{"formula": "rhombohedral SrUSn2S6", "sg": "R3, no. 146", "xc": "r2SCAN+rVV10", "calculated least direct gap with spin-orbit coupling [eV]": 0.49}